NbRhGa in P6̄m2, no. 187 by r²SCAN => unscreened plasma energy of free electrons 5.63 eV, least unscreened plasma energy over polarisations 4.66 eV, lowest plasmon 13.65 eV, sunlight absorbed by an opaque piece 42 %, daylight through a 10 nm film 13 %, width of hyperbolic range 0.04 eV
AsTe5 in Cmmm by r²SCAN+rVV10 => unscreened plasma energy of free electrons 6.37 eV, least unscreened plasma energy over polarisations 4.07 eV, lowest plasmon 5.66 eV, plasmonic quality −ε1/ε2 at 633 nm 1.9, sunlight absorbed by an opaque piece 14 %, daylight through a 10 nm film 20 %